Computed values

- zinc aluminate spinel (Fd3̄m), sulfur at the oxygen position (S_O), 1 out of 16: r²SCAN ΔE_sub 4.91 eV
- trigonal ordered In₀.₁₂₅Ga₀.₈₇₅Te₀.₃₇₅Se₀.₆₂₅ (P3m1), cadmium at the gallium position (Cd_Ga) (site 3 of 7), 1 out of 21: r2SCAN+D3(BJ)-ATM (remark: doubtful: it includes the strain energy of another functional's geometry) ΔE_sub 1.13 eV
- orthorhombic MgNiO₂ (Pmmm), nitrogen at the oxygen position (N_O) (next to 4 Mg and 2 Ni), 1 out of 24: r²SCAN ΔE_sub 5.11 eV
- orthorhombic Ba₂Pd₄SnSb₃ (C222), platinum at the palladium position (Pt_Pd) (site 2 of 3), 1 out of 12: r2SCAN+rVV10 ΔE_sub 0.03 eV
- orthorhombic Ba₂Se₃ (Cmc2₁), calcium at the barium position (Ca_Ba), 1 out of 12: MACE-MPA-0 (machine-learned potential) ΔE_sub 0.47 eV
- AlB2-type hafnium diboride (P6/mmm), molybdenum at the hafnium position (Mo_Hf), 1 out of 8: HSE06 ΔE_sub 2.43 eV
- hexagonal AgCuGa (P6̄m2), germanium at the gallium position (Ge_Ga), 1 out of 12: PBEsol ΔE_sub 0.47 eV
- tetragonal BaO2 (I4/mmm), Al substituting for O, 1 in 32: r²SCAN ΔE_sub 4.68 eV
- Li5Tl2 (R-3m), In substituting for Tl, 1 in 8: SevenNet-0 (machine-learned potential) ΔE_sub -0.16 eV
- Th₂S₂SeH₂, arsenic at the selenium position (As_Se) in a sheet, 1 out of 4: r2SCAN+D4 ΔE_sub 2.79 eV
- orthorhombic dimagnesium silicate (Cmc2₁), ruthenium at the silicon position (Ru_Si), 1 out of 6: PBEsol ΔE_sub 5.57 eV
- rhombohedral SrIn₂P₂ (R3̄m), tin at the indium position (Sn_In), 1 out of 14: r²SCAN (remark: doubtful) ΔE_sub 1.28 eV
- tetragonal Sr₈Sb₅Te (I4̄), calcium at the strontium position (Ca_Sr) (site 1 of 2), 1 out of 16: r²SCAN ΔE_sub 0.21 eV
- orthorhombic InGa₅P₃As₃ (Pmm2), germanium at the arsenic position (Ge_As) (site 1 of 2), 1 out of 6: PET-OMat-S+D3(BJ) (machine-learned potential) ΔE_sub 1.03 eV
- Be2Zn5S4Se3 (R3m), I substituting for Se (site 1 of 3), 1 in 9: r2SCAN+rVV10 (remark: doubtful: it includes the strain energy of another functional's geometry) ΔE_sub 2.79 eV
- cubic TiRhCu₄ (F4̄3m), hafnium at the titanium position (Hf_Ti), 1 out of 4: r²SCAN ΔE_sub -0.64 eV
- hexagonal La₃TiSb₅ (P6₃/mcm), hafnium at the titanium position (Hf_Ti), 1 out of 4: r2SCAN+rVV10 ΔE_sub -0.25 eV
- tetragonal Nb₃B₂ (P4/mbm), cadmium at the niobium position (Cd_Nb) (12-fold site), 1 out of 18: HSE06 ΔE_sub 2.31 eV
- rhombohedral ordered Cd₀.₅Hg₀.₅S₀.₂₅Se₀.₇₅ (R3m), phosphorus at the selenium position (P_Se) (next to 3 Cd and 1 Hg), 1 out of 12: optB88-vdW (remark: doubtful: it includes the strain energy of another functional's geometry) ΔE_sub 1.56 eV
- stannite copper cadmium tin sulphide (I4̄2m), tellurium at the copper position (Te_Cu), 1 out of 8: HSE06 (remark: doubtful: it includes the strain energy of another functional's geometry) ΔE_sub 3.09 eV
- tetragonal CoGa₄Al (I4/mcm), lead at the aluminum position (Pb_Al), 1 out of 4: r2SCAN+SOC (remark: doubtful: it includes the strain energy of another functional's geometry) ΔE_sub 1.66 eV
- rhombohedral KIBr₂ (R3̄m), selenium at the bromine position (Se_Br), 1 out of 14: r2SCAN+rVV10 (remark: doubtful: it includes the strain energy of another functional's geometry) ΔE_sub 1.92 eV
- triclinic Y₂SnTe₄ (P1̄), lead at the tin position (Pb_Sn), 1 out of 5: r2SCAN+rVV10+SOC (remark: doubtful: it includes the strain energy of another functional's geometry) ΔE_sub -0.33 eV
- Ti2TlC (P63/mmc), Si substituting for C, 1 in 8: PET-OMat-S (machine-learned potential) ΔE_sub 2.76 eV